| crystal | space group | case | method | remark | result |
|---|---|---|---|---|---|
| LiTlNpBr5 | C2/c | - | r²SCAN+rVV10 | - | magnetization 0.17 T |
| YNi4Ge | Cmmm | - | PBEsol | - | ΘD (elastic) 420.8 K |
| Ra3Am2O5Te | Pmmm | - | r2SCAN | - | Am-projected spin moment magnitude from a calculation with spin-orbit coupling 4.98 μ_B |
| ordered Cd0.2Zn0.8Se | R3m | - | r2SCAN | - | static dielectric constant κ 9.8 |
| Laves phase CsBi2 | - | - | B3LYP | - | formation enthalpy -0.23 eV per atom |
| ordered Hg0.5Cd0.5Te | I-42d | - | r²SCAN+rVV10 | - | theoretical minimum direct energy gap 0.34 eV; theoretical energy gap including spin-orbit interaction 0.09 eV |
| SrBi2O4 | C2/m | Cl_{O} defect, Wyck. 4i, x/a = 0.21, y/b = 0, z/c = 0.85 | r²SCAN+rVV10 with HSE06 band edges | further charges may be stable | ZPL for capture of a valence-band hole (initial charge state -1) 3.00 eV; reorganization energy for hole capture by the q = -1 defect 0.87 eV; mean energy of the phonons coupled to hole capture by a centre of charge -1 28 meV; lower bound to the Huang-Rhys S factor for hole capture at a centre in charge state -1 31.4; classical NMP hole-capture barrier (initial charge state -1) 1.30 eV; photoluminescence peak energy for radiative recombination of a valence-band hole with the defect in charge state -1 2.13 eV |
| Sc3Ag4Ga2 | C2/m | - | r2SCAN | - | spectral reflectance R(λ) at 450 nm 44 %; spectral reflectance R(λ) at 550 nm 50 %; spectral reflectance R(λ) at 633 nm 55 %; spectral reflectance R(λ) at 650 nm 55 % |
| NaZnCl3 | C2/c | - | r²SCAN+rVV10 | - | density-of-states mass of conduction electrons 0.46 mₑ; Nc at 300 K 7.9e+18 cm^-3; ΔE to next CB 1.03 eV; mh* 9.5 mₑ; density of states effective mass of holes 11 mₑ; valence-band effective DOS at 300 K 9.7e+20 cm^-3 |
| Co2P2O7 | C2/m | - | r²SCAN+U+rVV10 | - | incompressibility 146 GPa |
| KLi2UBr6 | C2/c | - | r²SCAN+U | - | nearest-neighbour Li–Br distance 2.50 Å; nearest-neighbour U–Br distance 2.90 Å; nearest-neighbour K–Br distance 3.19 Å |
| C34H30N4S2 | P-1 | - | r²SCAN+rVV10 | - | convex hull distance ΔE_hull 220 meV/atom; cohesive energy Ec 5.07 eV per atom; mass density 1.39 g/cm3 |
| Se18S8I | P1 | two solute atoms far from each other | PET-OMat-S+D3(BJ) (machine-learned potential) | - | energy of the pair relative to the two isolated defects -0.001 eV |
| diamond cubic Si | - | O_{i}-As_{Si} | HSE06 | - | net magnetic moment of the defect with charge +1 0 μ_B |
| CaCu5-type YCu5 | P6/mmm | - | r2SCAN | - | wavenumber shift per unit pressure of the highest-lying mode 5.1 cm-1/GPa; Grüneisen constant of the highest-frequency vibration 2.35; minimum Grüneisen coefficient of vibrational modes with wavenumbers of at least 50 cm-1 0.1; K0 123 GPa |
| CaPd8 | I4/mmm | - | r2SCAN | - | unscreened Drude plasma frequency ħω_p 4.70 eV; smallest eigenvalue of the unscreened plasma frequency tensor 4.59 eV; lowest plasmon energy 8.42 eV; plasmonic quality factor −ε1/ε2 at 633 nm 0.55; αs (opaque sample) 33 %; daylight transmission at 10 nm thickness 27 % |